TiNi2In (space group Fm-3m)
functional: TM
unit cell volume (16 atoms): 221.5 Å³

Cs3BeIBr4 (space group I4/mcm)
functional: r²SCAN+rVV10
unit cell volume (36 atoms): 1384 Å³

Hf6CrPb2 (space group P-62m)
functional: PET-OMat-S (machine-learned potential)
unit cell volume (9 atoms): 196.3 Å³

Al4SiO8 (space group C2/m)
functional: SevenNet-0 (machine-learned potential)
unit cell volume: 254.9 Å³
number of atoms in the cell: 26
volume per atom: 9.805 Å³

Ti2TaSn (space group P42/mmc)
functional: r2SCAN
unit cell volume (Z = 2): 144.8 Å³
volume per atom: 18.10 Å³

intermetallic MgHf2Au3 (space group P4/mmm)
functional: revTPSS
unit cell volume: 109.7 Å³
number of atoms in the cell: 6
volume per atom: 18.28 Å³

LiTi2V2O6 (lithium titanium vanadium oxide) (space group C2/m)
functional: r2SCAN
unit cell volume: 214.5 Å³
number of formula units Z: 2
volume per atom: 9.750 Å³

BaLi5 (space group P6/mmm)
functional: PBE
unit cell volume: 169.4 Å³
number of atoms in the cell: 6